## carbon ditelluride [Pbcn], (001)-plane biaxial strain: +2.4%
DD-PBE0 results
calculated lowest direct bandgap: 2.116 eV

## lithium nitridoferrate(III) [Ibam]
r2SCAN results
net spin moment: 0.17 μ_B/atom

## CaHgO₂ [P6₃/mmc]
HSE06 results
lowest zone-center optical phonon frequency (negative if imaginary): 29.33 cm⁻¹

## Mg₂NSb [P6₃/mmc]
r2SCAN results
net spin moment: 0.00 μ_B/atom